CdI2-type HfS₂ by LDA => volume of the conventional unit cell (3 atoms) 62.19 Å³
Rb₂PtC₂ (P-3m1, No. 164) by GGA-PBEsol => volume of the conventional unit cell 128.6 Å³, number of formula units Z 1
ZnMoO₃ (R3c, No. 161) by GGA-PBEsol => volume of the conventional unit cell (hexagonal axes, 30 atoms) 318.1 Å³
CsMg₃ZnNAs₂ (Pmm2, No. 25) by HSE06 => volume of the conventional unit cell (Z = 1) 178.6 Å³
La2Si2As2P3H (P21) by GGA-PBEsol => volume of the conventional unit cell (Z = 4) 817.6 Å³, volume per atom 20.44 Å³
Mg₇Sn (P-6m2, No. 187) by vdW-DF-cx => volume of the conventional unit cell 184.2 Å³, number of atoms in the cell 8
MgZnSiGeO₆ (R3, No. 146) by GGA-PBE => volume of the conventional unit cell (hexagonal axes) 290.3 Å³, number of formula units Z 3
Ga5As4Sb (Imm2) by CHGNet 0.3.0 (machine-learned potential) => volume of the conventional unit cell 498.7 Å³, number of formula units Z 2
Sn₂PbO₆ (Cm, No. 8) by WC => volume of the conventional unit cell (Z = 2) 244.6 Å³
C8H12N12 (P21/c) by r²SCAN+rVV10 => volume of the conventional unit cell 605.4 Å³, number of atoms in the cell 64
HfSnS₄ (P3m1, No. 156) by r²SCAN+D3(BJ) => volume of the conventional unit cell (6 atoms) 136.4 Å³
CaYAgSe₃ (P2₁/m, No. 11) by r²SCAN => volume of the conventional unit cell 299.5 Å³, number of atoms in the cell 12